[r²SCAN+rVV10 with HSE06 band edges] hexagonal KSnAs(10-10)/trigonal BaMg2Bi2(0001) interface: conduction band offset of KSnAs with respect to BaMg2Bi2 = 0.32 eV